Simulation summary

TlCuZrSe3 in Cmcm; DFT-HSE06; calculated E_g 1.08 eV
BLaN2 in No. 36; DFT-HSE06; calculated E_g 3.17 eV
MgGeO2 in R-3m; DFT-r2SCAN; calculated E_g 1.17 eV
AlBaHSi in No. 156; vdW-DF; calculated E_g 0.79 eV
TlLuTe2 in R-3m; DFT-HSE06; calculated E_g 0.00 eV
shandite-type Pb2Rh3S2; DFT-PBE; calculated E_g 0.00 eV
CdHg2Zn5Te8 in Pm; DFT (LDA); calculated E_g 0.46 eV
titanium tin hydride Ti7SnH2 in No. 225; DFT-r2SCAN; calculated E_g 0.00 eV